DFT results

PBEsol+DMFT run on ZrTiAs₂Se₂ (space group Imm2) finished: electronic heat capacity coefficient γ = 1.890 mJ/(mol K²)
r2SCAN run on HfNiAu (space group I4mm) finished: energy above hull = 16 meV/atom, cohesive energy = 5.36 eV/atom, states at Fermi level = 0.34 per eV per atom, unenhanced Sommerfeld coefficient = 2.43 mJ/(mol K²), density = 14.88 g/cm³, formation energy with spin-orbit coupling = -0.578 eV/atom
r2SCAN run on MnNi4Zn5 (space group P4/mmm) finished: energy above hull = 32 meV/atom, cohesive energy = 3.13 eV/atom, states at Fermi level = 0.38 per eV per atom, unenhanced Sommerfeld coefficient = 8.9 mJ/(mol K²), density = 8.46 g/cm³
r2SCAN run on crystalline Cu₃Al finished: volume change on forming from the elements = -4.10 %, heat of formation = -78.0 kJ/mol, energy above competing phases = -6.0 kJ/mol, Young's modulus = 142 GPa, bulk modulus = 152 GPa, shear modulus = 53 GPa
r2SCAN run on Sr₂InGaS₅ (space group Cmc2₁) finished: vibrational entropy (50 K) = 35.1 J/(mol K), vibrational entropy (100 K) = 103.5 J/(mol K), vibrational entropy (200 K) = 216.9 J/(mol K), vibrational entropy (298 K) = 297.0 J/(mol K), vibrational entropy (600 K) = 447.3 J/(mol K), vibrational entropy (1000 K) = 560.7 J/(mol K)
PBEsol+DMFT run on ZrTiCo₂ (space group P4/mmm), P4/mmm configuration, 33% heteroatomic pairs (remark: doubtful: the result may owe much to the strain of another method's geometry) finished: electronic heat capacity coefficient γ = 12.724 mJ/(mol K²)
r2SCAN run on Sm₃RuO₇ (space group Amm2) finished: isochoric heat capacity (50 K) = 42 J/(mol K), isochoric heat capacity (100 K) = 98 J/(mol K), isochoric heat capacity (200 K) = 178 J/(mol K), isochoric heat capacity (298 K) = 219 J/(mol K), isochoric heat capacity (600 K) = 257 J/(mol K), isochoric heat capacity (1000 K) = 268 J/(mol K)
r2SCAN run on Ca₂ZrTiSi₂O₁₀ (space group P1̄) finished: vibrational entropy (50 K) = 13 J/(mol K), vibrational entropy (100 K) = 58 J/(mol K), vibrational entropy (200 K) = 168 J/(mol K), vibrational entropy (298 K) = 267 J/(mol K), vibrational entropy (600 K) = 494 J/(mol K), vibrational entropy (1000 K) = 685 J/(mol K)
r2SCAN run on MgPtZn₁₁ (space group C2/m) finished: energy above hull = 55 meV/atom, cohesive energy = 1.95 eV/atom, states at Fermi level = 0.29 per eV per atom, unenhanced Sommerfeld coefficient = 9.0 mJ/(mol K²), density = 7.95 g/cm³, formation energy with spin-orbit coupling = -0.135 eV/atom
r2SCAN run on Sn₂GeSiO₈ (space group C2/m) finished: lowest optical phonon at the zone centre (negative if imaginary) = 128.5 cm⁻¹, mean linear thermal expansion coefficient at 300 K = 4.175 10⁻⁶/K, mean Grüneisen parameter at 300 K = 1.086, heat capacity at constant pressure at 300 K = 207.4 J/(mol K), entropy at 298.15 K = 171.2 J/(mol K)
PBEsol+DMFT run on Sn2TiSe4Te2 (space group C2/m), at 1.5 GPa finished: electronic heat capacity coefficient γ = 7.848 mJ/(mol K²)
r²SCAN+rVV10 run on Cs2PuO2Cl4 (space group C2/m) finished: isochoric heat capacity (50 K) = 99.9 J/(mol K), isochoric heat capacity (100 K) = 153.9 J/(mol K), isochoric heat capacity (200 K) = 189.9 J/(mol K), isochoric heat capacity (298 K) = 203.4 J/(mol K), isochoric heat capacity (600 K) = 216.9 J/(mol K), isochoric heat capacity (1000 K) = 221.4 J/(mol K)
r2SCAN run on Mn3Pd12Si (space group P4/mmm) finished: energy above hull = 61 meV/atom, cohesive energy = 4.34 eV/atom, states at Fermi level = 0.77 per eV per atom, unenhanced Sommerfeld coefficient = 29.3 mJ/(mol K²), density = 10.4 g/cm³
r2SCAN run on CaZrPt2Ga2 (space group P-3m1) finished: energy above hull = 33 meV/atom, cohesive energy = 5.14 eV/atom, states at Fermi level = 0.54 per eV per atom, unenhanced Sommerfeld coefficient = 7.56 mJ/(mol K²), density = 9.38 g/cm³, formation energy with spin-orbit coupling = -0.994 eV/atom
PBEsol+DMFT run on HfNiGe (space group P-6m2) finished: electronic heat capacity coefficient γ = 3.321 mJ/(mol K²)
a learned potential, quasi-harmonic to first order, at constant pressure, without any electrons' part, on a structure that the potential relaxed and DFT didn't run on CrB-type YSi finished: heat capacity at constant pressure at 300 K by a learned potential = 46.0 J/(mol K)
a learned potential, quasi-harmonic to first order, at constant pressure, on a structure that the potential relaxed and DFT didn't run on TlY(BO₃)₂ (space group R3̄) finished: heat capacity at constant pressure at 300 K by a learned potential = 163 J/(mol K)
r²SCAN+rVV10 run on Ag₃Po₂Cl₂ (space group C2/m) finished: energy above hull = 69 meV/atom, cohesive energy = 2.75 eV/atom, states at Fermi level = 0.44 per eV per atom, unenhanced Sommerfeld coefficient = 7.21 mJ/(mol K²), density = 7.59 g/cm³, formation energy with spin-orbit coupling = -0.318 eV/atom
r2SCAN run on BaCa₂In₆O₁₂ (space group P6̄) finished: isochoric heat capacity (50 K) = 69 J/(mol K), isochoric heat capacity (100 K) = 189 J/(mol K), isochoric heat capacity (200 K) = 353 J/(mol K), isochoric heat capacity (298 K) = 428 J/(mol K), isochoric heat capacity (600 K) = 496 J/(mol K), isochoric heat capacity (1000 K) = 514 J/(mol K)
r2SCAN run on YScNiIr (space group F4̄3m) finished: energy above hull = 72 meV/atom, cohesive energy = 5.67 eV/atom, states at Fermi level = 0.52 per eV per atom, unenhanced Sommerfeld coefficient = 4.92 mJ/(mol K²), density = 8.93 g/cm³, formation energy with spin-orbit coupling = -0.673 eV/atom
r²SCAN+rVV10 run on Nb2Te3 (space group C2/m) finished: vibrational entropy (50 K) = 23.5 J/(mol K), vibrational entropy (100 K) = 70.0 J/(mol K), vibrational entropy (200 K) = 141.5 J/(mol K), vibrational entropy (298 K) = 188.0 J/(mol K), vibrational entropy (600 K) = 273.0 J/(mol K), vibrational entropy (1000 K) = 336.5 J/(mol K)
r2SCAN run on Ba₂Ga₅Ge₃ (space group P4̄m2) finished: energy above hull = 82 meV/atom, cohesive energy = 3.40 eV/atom, states at Fermi level = 0.25 per eV per atom, unenhanced Sommerfeld coefficient = 5.9 mJ/(mol K²), density = 6.09 g/cm³
PET-OMAD-S (machine-learned potential) run on HfPtSi (space group Pnma) finished: lowest optical phonon at the zone centre (negative if imaginary) = 79.35 cm⁻¹, mean linear thermal expansion coefficient at 300 K = 8.614 10⁻⁶/K, mean Grüneisen parameter at 300 K = 2.024, heat capacity at constant pressure at 300 K = 69.39 J/(mol K), entropy at 298.15 K = 96.57 J/(mol K)
PBEsol+DMFT run on VRuPtAu (space group Pmmm) finished: electronic heat capacity coefficient γ = 20.928 mJ/(mol K²)